Crystal, Symmetry, System, Theory, Specific surface energy [J m-2]
La2Ni5B4, C2/m, "(110) face, terminated by B over Ni", DFT-r2SCAN, 1.7
CaNi4Al, Cmmm, "(010) surface, no spin", DFT-PBEsol, 1.8
Ta3W5, Im-3m, (111) face, DFT-r2SCAN, 3.7
Na2ZrGe2O7, P-1, "(011) face, terminated by O over Zr", DFT-r2SCAN, 1.5